{"formula": "LaPd2Al3", "sg": "P6/mmm", "xc": "isotropic Eliashberg theory in r2SCAN", "isotropic Eliashberg T_c (r2SCAN, SOC-corrected where applicable) [K]": 0.5}
{"formula": "AlB2 (aluminum boride)", "sg": "I41/amd", "xc": "isotropic Eliashberg theory in r2SCAN", "isotropic Eliashberg T_c (r2SCAN, SOC-corrected where applicable) [K]": 0.8}